Computed values

Formula, Symmetry, Case, Theory, Remark, Result
Hf2In5, P4/mbm, -, r2SCAN meta-GGA, -, wavelength (dip in reflectance) 440 nm; reflectance (dip in reflectance) 51 %
CaIn2As2(0001) surface, R-3m, In termination above As, r²SCAN+rVV10, -, surface energy 1.01 J/m²
LaPrO2Br2, P4mm, -, r²SCAN+rVV10, -, distance to the next valence band 0.00 eV
Ce2YTiN5, Cmc21, -, r²SCAN shifted to the HSE06 gap, -, refractive index at 589 nm (along a) 3.45; refractive index at 589 nm (along b) 3.46; refractive index at 589 nm (along c) 3.33
Y2Br3, C2/m, -, HSE06 hybrid DFT, -, theoretical least direct gap 1.26 eV; theoretical band gap with spin-orbit coupling 1.17 eV
LaB2C, R-3m, -, r2SCAN meta-GGA, -, theoretical band gap 0.00 eV
C6H9N3S2, P21, -, r²SCAN+D3(BJ), -, lattice constant a 6.104 Å; lattice constant b 7.444 Å; lattice constant c 10.18 Å; density 1.344 g/cm³; mean distance to the nearest neighbour 1.177 Å; β of the conventional cell 91.18 °
Pd5AuSi, P4/mmm, -, r2SCAN meta-GGA, -, mean Bader basin volume (Pd) 16.2 Å³; mean Bader basin volume (Au) 17.8 Å³; mean Bader basin volume (Si) 9.3 Å³
Cr5Ga, Cmmm, -, r2SCAN meta-GGA, -, theoretical band gap 0.15 eV
SiP2O7, P63/m, -, r2SCAN meta-GGA, -, nearest neighbours (P–O) 1.51 Å; nearest neighbours (Si–O) 1.76 Å
C14H17NO6S, P-1, -, r²SCAN+rVV10, -, formation energy -0.36 eV per atom
YAgMgTe3, P21/m, -, r²SCAN+rVV10, -, shear modulus 20.7 GPa; Young's modulus 54.2 GPa; Poisson ratio 0.31; density 6.16 g/cm³; hydrostatic bulk modulus 46.5 GPa; universal anisotropy index 0.88
YCrSeO6, P-31c, -, r²SCAN+U, -, hole mass (in the ab plane) 4.2 m_e; hole mass (along c) 8.1 m_e
CuAu-ordered GaAlN2, P-4m2, holes, HSE06 + SOC, -, Seebeck coefficient at 600 K (doping 1e+18 per cm³) 737 μV/K; Seebeck coefficient at 600 K (doping 1e+19 per cm³) 539 μV/K; Seebeck coefficient at 600 K (doping 1e+20 per cm³) 344 μV/K; Seebeck coefficient at 600 K (doping 1e+21 per cm³) 172 μV/K
ScVO2(SeO3)2, P21/c, -, HSE06 hybrid DFT, -, theoretical least direct gap 4.14 eV; theoretical band gap with spin-orbit coupling 4.14 eV
Ba2Rh3Bi5, Ibam, -, r²SCAN+rVV10, -, resistivity times mean free path along worst axis 41.9 ×10⁻¹⁶ Ω m²
cubic ZrN (100)/tetragonal MgF2 (100), -, -, r²SCAN+rVV10, -, shortest distance across 2.28 Å; interface dipole -1.34 eV
Na2Zn2Si2O7, Ama2, -, r2SCAN meta-GGA, -, bulk modulus 71 GPa
ordered In0.5Al0.5As, R3m, "substitutional C on the As site, 3a position with (x, y, z) = (0, 0, 0.62)", r²SCAN+rVV10 with HSE06 band edges, -, transition level above valence band (0/-1) 0.04 eV; transition level below conduction band (0/-1) 1.34 eV
Sr2CuFeO6, P4/mmm, -, r2SCAN meta-GGA, -, net magnetic moment 0.00 μB per atom
Mg3Ag2Ga4Al2, P-3m1, -, r2SCAN meta-GGA, -, field gradient Vzz (Ag) 1.15 ×10²¹ V/m²; field gradient's asymmetry (Ag) 0.00; field gradient Vzz (Al) 0.08 ×10²¹ V/m²; field gradient's asymmetry (Al) 0.00; quadrupole coupling size (Al) 0.288 MHz; highest NQR line (Al) 0.086 MHz
CaMg3GeN4, Cm, "substitutional Li on the Mg site, 2a position with (x, y, z) = (0.79, 0, 0.15)", r²SCAN with HSE06 band edges, further charges may be stable, transition level above valence band (0/-1) 0.73 eV; transition level below conduction band (0/-1) 1.59 eV
LiNbO3-type ZnSnO3, R3c, Zn vacancy, HSE06 hybrid DFT, further charges may be stable, transition level above valence band (0/-1) 1.17 eV; transition level below conduction band (0/-1) 1.97 eV; transition level above valence band (-1/-2) 1.17 eV; transition level below conduction band (-1/-2) 1.97 eV
Ba3CrS5(11-22) surface, P63/mcm, BaS2 termination above 2 Ba, r2SCAN meta-GGA, -, outer atoms move out from slab middle (Ba) 0.05 Å; outer atoms move out from slab middle (S) -0.34 Å